When RhSb in contact with ZnO(000-1) is calculated with r2SCAN with HSE06 band edges (remark: this method failed its lab check), the φ_Bn is 0.67 eV and the φ_Bp is 1.83 eV. When HfNb2Te4Se2 (space group P3m1, trigonal) is calculated with HSE06, the largest sphere-integrated Nb moment magnitude is 0.69 Bohr magnetons. When a nearest-neighbor F_O–N_O pair in C-type Y2O3 is calculated with HSE06 (remark: F_O–N_O(+5) may not be converged), the (5+/3+) thermodynamic transition level above the valence band edge is 0.96 eV and the (5+/3+) thermodynamic transition level below the conduction band edge is 4.70 eV. When W3Cr3C2N4 (space group P3m1, trigonal) (with the lattice vectors of Nb3Cr3C2N4) is calculated with PBEsol, the mean density of states in a window of roughly ±0.4 eV centred on E_F is 0.666 states/eV per atom, the spin polarization near the Fermi level is 21.41 % and the maximum local spin moment is 2.441 Bohr magnetons. When SrCu2Sn2 (space group I4/mmm, tetragonal) is calculated with r2SCAN, the Fermi-level DOS including spin-orbit effects is 0.31 per eV per atom. When Pd8Cd5Au3Bi2 (space group Cm, monoclinic) is calculated with HISS (remark: doubtful: it includes the strain energy of another functional's geometry), the formation energy referenced to the I4/mmm phases of Pd4Au4Bi and Pd4Cd4Bi is -47.36 meV per atom. We ran r2SCAN+rVV10 on CuHgTeCl (space group Pbam) and found that its energy above hull (E_hull) is 33 meV per atom, its cohesive energy per atom is 2.58 eV per atom, its ρ is 6.72 g/cm³ and its energy of formation including the spin-orbit interaction is -0.405 eV per atom. When Ca3PN(100) covered by CaCl2(010) is calculated with r2SCAN+rVV10 with HSE06 band edges, the VBM of CaCl2 relative to Ca3PN is -5.02 eV and the CBM of CaCl2 relative to Ca3PN is 0.40 eV. When Cs2NaInClF5 (space group I4mm, tetragonal) is calculated with PET-OMat-S+D3(BJ) (machine-learned potential), the mean atomic volume is 20.3 Å3/atom. When CrSb2S6 (space group C2/m) is calculated with r2SCAN+rVV10, the E_form is -0.43 eV per atom. When Fm-3m Ag(100) on I-42d AgAlS2(101) is calculated with r2SCAN+rVV10, the minimum interfacial distance is 2.59 angstrom and the interface dipole potential step ΔV is -0.664 eV. When CuAg2Ga8 (space group Immm, orthorhombic) is calculated with r2SCAN, the width of the hyperbolic region is 0.00 eV and the avg. Im ε_inter for λ from 800 to 2500 nm is 79.